formula  symmetry  case  theory  remark  result
La2CoSnO6  P21/c  -  r²SCAN+U  -  hole effective mass at 15° from the normal to the ab plane 3.0 m_e; hole eff. mass (b direction) 3.9 m_e; hole effective mass mh* at 15° from [100] 5.5 m_e
crystalline W₃Lu/a-HfO₂, with 7 O/nm² at the interface  -  -  r²SCAN  a learned potential made the glass; this method failed its lab check  effective work function 3.732 eV
CdGaAsS  R3m  -  r²SCAN  -  constant-volume specific heat (Cv, 298 K) 0.320 J g⁻¹ K⁻¹
Rb2TiMoN4  I-4  -  r²SCAN  -  EFG Vzz (Ti) 1.04 ×10²¹ V/m²; electric field gradient asymmetry η at the titanium nucleus 0.00; Ti NQCC (absolute value) 6.24 MHz; highest Ti NQR frequency 1.34 MHz; EFG Vzz (Mo) 1.26 ×10²¹ V/m²; electric field gradient asymmetry η at the molybdenum nucleus 0.00
melt-quenched amorphous In₁₈.₈Ga₉.₈Zn₈.₂Sn₄.₁O₅₉.₂  -  -  r²SCAN with HSE06's shift  a learned potential made the glass  n (λ = 633 nm) 2.055
Zr₂V₂C₃  C2/m  -  r²SCAN  -  formation enthalpy -0.8 eV atom⁻¹
ScNi₂Ge₃  I4/mmm  -  r²SCAN  -  bulk elastic modulus 127 GPa
Ca₃BN₃  P4/mmm  hydrogen interstitial, in the growth regime where the defect forms most readily  r²SCAN with HSE06 band edges  further charges may be stable  formation energy ΔEf with the Fermi level at the center of the bandgap 0.21 eV
KTaO₃/SrHfO₃ heterostructure (substrate: KTaO₃(001))  -  -  a dielectric-dependent hybrid+SOC  this method failed a lab check: barrier for electrons  conduction band discontinuity ΔEc (positive if higher in SrHfO₃) 2.366 eV
Fe0.5Co0.5Sn2  I4/mcm  random alloy  r²SCAN  -  alloy formation energy relative to the end members 13.6 meV per atom; interaction parameter of mixing Ω_mix 0.163 eV per shared site; mass density 8.69 g/cm³; (V − V_Vegard)/V_Vegard 0.5 %
PdNi₃GeSi₃  R3  neutral missing nickel atom, vs. pure elements, 32 atoms/cell  r²SCAN  -  formation energy 0.6 eV
C₄H₅CuN₂S₃  P2₁/c  -  r²SCAN+rVV10  -  average Bader volume of Cu 13.4 Å³; average Bader volume of C 8.8 Å³; average Bader volume of N 16.1 Å³; average Bader volume of H 5.4 Å³; average Bader volume of S 24.9 Å³
LaEuPd₂As₂  P-3m1  -  r²SCAN  -  5d-projected local density of states at the Fermi level per eV per lanthanum atom 0.23; 4f-projected local density of states at the Fermi level per eV per lanthanum atom 0.038; 5d-projected local density of states at the Fermi level per eV per europium atom 0.16; 4f-projected local density of states at the Fermi level per eV per europium atom 2.40; 4d-projected local density of states at the Fermi level per eV per palladium atom 0.20; 4s-projected local density of states at the Fermi level per eV per arsenic atom 0.008
ordered Ba₀.₅Sr₀.₅Au₂  P6/mmm  -  r²SCAN  -  elastic stiffness C11 103 GPa; elastic stiffness C12 74.8 GPa; elastic stiffness C13 34.1 GPa; elastic stiffness C33 55.1 GPa; elastic stiffness C44 21.4 GPa
YHfCu₂  P4/mmm  -  r²SCAN  -  L* value 73; color coordinate a* 0.00; yellowness (b*) 4; CIE 1976 a,b chroma 4
TaNb₁₄Sn  P4/mmm  -  r²SCAN  -  average Bader volume of Ta 19.0 Å³; average Bader volume of Nb 17.9 Å³; average Bader volume of Sn 23.3 Å³
HfMoGe  Pnma  ε_biax = +3% in the (100) plane  SevenNet-l3i5 (machine-learned potential)  -  lowest optical-branch frequency at the BZ center (negative for an imaginary mode) 69.29 cm-1
Pmn21 Cu2MgSiS4(010) on Pnma Ca2Si(001)  -  -  r²SCAN+rVV10 with HSE06 band edges  -  valence band discontinuity ΔEv (positive if higher in Cu₂MgSiS₄) -1.63 eV; conduction band discontinuity ΔEc (positive if higher in Cu₂MgSiS₄) 0.804 eV
C4H10F4GeS2  P21/c  at 6 GPa  r²SCAN+D3(BJ)  doubtful  directional harmonic mean hole mass ⟨1/mh*⟩⁻¹ 7.290 m_e
Zr2V3Rh  R-3m  -  r²SCAN  -  4d-projected local density of states at the Fermi level per eV per zirconium atom 0.32; 3d-projected local density of states at the Fermi level per eV per vanadium atom 0.58; 4d-projected local density of states at the Fermi level per eV per rhodium atom 0.19
VP(10-10) (P6₃/mmc)/BAs(100) (F-43m), lattice match 2  -  -  r²SCAN+rVV10 with HSE06 band edges  this method failed a lab check: a barrier's change between two metals on one substrate  n-type barrier height 1.48 eV; p-type barrier height 0.276 eV
Y₂MgIn₃  Fmmm  -  r²SCAN  -  reflectance at 450 nm 52 %; reflectance at 550 nm 56 %; reflectance at 633 nm 53 %; reflectance at 650 nm 53 %
La4Pt3Ga16  P4/mmm  -  r²SCAN  -  5d-projected local density of states at the Fermi level per eV per lanthanum atom 0.30; 4f-projected local density of states at the Fermi level per eV per lanthanum atom 0.12; 5d-projected local density of states at the Fermi level per eV per platinum atom 0.19; 4s-projected local density of states at the Fermi level per eV per gallium atom 0.060; 4p-projected local density of states at the Fermi level per eV per gallium atom 0.18
V2Cu3Pd3  Fmmm  -  PBEsol+DMFT  -  largest long-lived d-shell local moment in the paramagnetic state 2.728 μB; maximum short-time (τ = 0) d-shell moment 3.039 μB